Calculated properties

Formula  Symmetry  System  Theory  Result
orthorhombic strontium yttrium silver telluride (SrYAgTe3)  Cmcm, orthorhombic  (0 1 1) surface, Ag-terminated, with Te beneath, from the bulk band edges  hybrid DFT (HSE06)  surface EA 4.01 eV
Rb4B6Sb11  F23  -  hybrid DFT (HSE06)  volume per atom 34.3 Å³ per atom
tetragonal Ta2W2Ti intermetallic  I4mm, tetragonal  -  hybrid DFT (HSE06)  mean density of states in a window of roughly ±0.2 eV centred on EF 1.038 states/eV per atom
triclinic C2H9N4NaO3S  P-1, triclinic  -  r2SCAN+rVV10  energy above the hull (EAH) 165 meV atom⁻¹; cohesive energy 3.97 eV atom⁻¹; density 1.65 g/cm^3
hexagonal Mg3NiRh2In3 intermetallic  P-62m, hexagonal  -  DFT (r2SCAN)  Ni-3d N(EF) per eV per Ni atom 0.49; Rh-4d N(EF) per eV per Rh atom 0.45; In-5s N(EF) per eV per In atom 0.090; In-5p N(EF) per eV per In atom 0.44
monoclinic SiSeS  C2/m, monoclinic  electrons as charge carriers  r2SCAN + spin-orbit coupling  maximum PF/τ at room temperature 6.7 ×10¹⁰ W/(m K² s); maximum PF/τ at 600 K 17 ×10¹⁰ W/(m K² s); maximum PF/τ at 900 K 32 ×10¹⁰ W/(m K² s)
tetragonal BeSb2O6  P42/mnm, tetragonal  -  DFT (r2SCAN)  energy above the hull (EAH) 22 meV atom⁻¹; cohesive energy 4.62 eV atom⁻¹; density 6.27 g/cm^3; SOC-corrected formation energy -1.732 eV atom⁻¹
tetragonal barium calcium tungsten oxide (Ba2CaWO6)  I4/m, tetragonal  electrons as charge carriers  r2SCAN + spin-orbit coupling  maximum PF/τ at room temperature 15 ×10¹⁰ W/(m K² s); maximum PF/τ at 600 K 40 ×10¹⁰ W/(m K² s); maximum PF/τ at 900 K 57 ×10¹⁰ W/(m K² s)
monoclinic Zn2Cs2AsP  C2/m, monoclinic  -  optB88-vdW  hole effective mass (harmonic mean over directions) 0.107 m₀
rhombohedral calcium zirconium tin oxide (Ca2ZrSnO6)  R3, rhombohedral  -  DFT (r2SCAN)  EFG tensor eigenvalue Vzz for Zr 2.07 ×10²¹ V/m²; Zr quadrupolar asymmetry parameter ηQ 0.00; Zr quadrupolar coupling constant CQ (absolute value) 8.83 MHz; highest nuclear quadrupole resonance frequency of zirconium 2.65 MHz; EFG tensor eigenvalue Vzz for Sn 1.65 ×10²¹ V/m²; Sn quadrupolar asymmetry parameter ηQ 0.00
tetragonal CuUPO  P4/nmm, tetragonal  -  DFT (r2SCAN)  U 6d orbital occupancy per atom 1.9; occupied U 6d band center relative to the valence band maximum -5.03 eV; U 5f orbital occupancy per atom 2.9; occupied U 5f band center relative to the valence band maximum -1.13 eV; Cu 3d orbital occupancy per atom 9.7; occupied Cu 3d band center relative to the valence band maximum -3.67 eV
cubic Zr6Co23 intermetallic  Fm-3m, cubic  -  DFT (r2SCAN)  bulk elastic modulus 173 GPa